Computed values

CuRuAl$_{12}$ in R$\bar{3}$
functional: PBEsol
unit cell volume (hexagonal axes, 42 atoms): 640.3 Å³
volume per atom: 15.24 Å³

RbCdIn2P3 in P42/mmc
functional: r2SCAN
volume of the unit cell: 391.9 Å³
number of formula units Z: 2